formula, space group, system, theory, "binding energy (p-type limit, EF = Ev, energy cost of separating the pair) [eV]", "binding energy (EF = Ev + Eg/2, energy cost of separating the pair) [eV]", "binding energy (neutral pair from neutral constituents, energy cost of separating the pair) [eV]"
zinc-blende GaAs, F-43m, B on Ga's site next to O on As's site, HSE, 0.14, 0.14, 0.21